Bi₂ScSr (space group R3̄m) by r2SCAN+rVV10 => density of states at the Fermi level with spin-orbit coupling 0.50 per eV per atom
C₂₄H₂₄CoN₆O₄ (space group P1̄) by r2SCAN+rVV10 => elastic tensor component C45 2.4 GPa, elastic tensor component C46 2.4 GPa, elastic tensor component C56 -2.8 GPa
BeCdS₂ (space group Pna2₁), Be interstitial by r2SCAN with HSE06 band edges => ZPL (h⁺ capture at q = +1) 2.33 eV, relaxation energy for hole capture in charge state +1 0.84 eV, mean phonon energy of the q → q + 1 hole-capture transition with q = +1 43 meV, lower bound to the Huang-Rhys S factor for hole capture at a centre in charge state +1 19.5, classical NMP hole-capture barrier (initial charge state +1) 0.66 eV, free-to-bound emission peak (radiative hole capture, initial q = +1) 1.49 eV
SrPb₂S₃ (space group P3̄m1) by PBEsol => modulus of rigidity (Hill average) 32.09 GPa, aggregate Young's modulus Y (VRH) 81.29 GPa, elastic stiffness constant C11 97.67 GPa, elastic stiffness constant C12 30.76 GPa, elastic stiffness constant C13 44.75 GPa
Y₃SbSe₂ (space group Immm) by r2SCAN+rVV10 => ⟨V_Bader⟩(Y) 16.4 Å^3, ⟨V_Bader⟩(Sb) 39.6 Å^3, ⟨V_Bader⟩(Se) 32.5 Å^3
amorphous 76.3SnO2–16.1GeO2–7.5Ga2O3 (mol%) by r2SCAN+rVV10 (remark: a learned potential made the glass) => cv (harmonic, 500 K) 0.476 J/(g K), cv (harmonic, 600 K) 0.493 J/(g K)
Zn₆HfSc₅ (space group Cmmm) by r2SCAN => density of states at the Fermi level with spin-orbit coupling 0.71 per eV per atom, atomization energy per atom with SOC 3.28 eV per atom
Zr₃Te₂Se (space group R32) by SevenNet-0 (machine-learned potential) => modulus of rigidity (Hill average) 37.26 GPa, aggregate Young's modulus Y (VRH) 99.04 GPa, maximum zone-centre vibrational frequency of the computational cell 191.0 1/cm, mixing energy relative to ZrTe and ZrSe in the P6̄m2 structure 23.72 meV/atom, Poisson's ratio (Voigt–Reuss–Hill average) 0.329, aggregate compressional wave velocity VP 4.481 km/s
Zn₂PdY₃ (space group P3̄m1) by r2SCAN (remark: metallic, and in good metals electrons carry most of the heat) => electronic heat conductivity λe at 300 K by the Wiedemann–Franz–Lorenz law 21 W/(m·K), B/G 2.05, speed of longitudinal sound waves 4.43 km/s, transverse sound velocity 2.41 km/s, average sound velocity 2.69 km/s, Debye temperature 285 K, lower limit of lattice thermal conductivity 0.65 W/(m·K)
Ba₅O₄ (space group I4/m) by r2SCAN+rVV10 => ρ × λ (worst axis) 50.8 ×10⁻¹⁶ Ω m²
LaPtGa2, (001) film, about 9 Å thick (on the ordered crystal's own axes) by optB88-vdW => calculated electronic band gap 0.00 eV
NbRh2Co (space group Ama2) by PBEsol => softest optical mode frequency at q = 0 (negative if unstable) 118.0 1/cm
Al2CO (space group Pna21), at 600 K by r2SCAN => κ_lat 14 W/(m·K), lattice contribution to thermal conductivity in the isotopically pure limit 14 W/(m·K), polycrystalline lattice thermal conductivity (100 nm grain size) 11 W/(m·K), lattice thermal diffusivity αL 4.3 mm²/s, CV 3.29 MJ/(m³ K), heat-capacity-weighted anharmonic linewidth (% of frequency) 1.6
Y₂H₂IBr₃ (space group P3m1) by HSE06 => calculated minimum direct band gap 4.11 eV, calculated E_gap with SO coupling 3.72 eV, calculated smallest same-k valence-to-conduction gap with SOC 3.76 eV
Cu2MgSnTe4 (space group I-4), (110) surface, ending in Te over CuSn, from the bulk band edges by r2SCAN+rVV10 => conduction band minimum below the vacuum level 4.89 eV
SO₃ (space group P2₁/c), +1.5% (001) biaxial strain by r2SCAN+D3(BJ) => calculated electronic band gap 6.13 eV